Sc2AsS (R-3m) by r2SCAN -> density 4.26 g/cm³, energy above competing phases 7 meV/atom, states at Fermi level 0.38 per eV per atom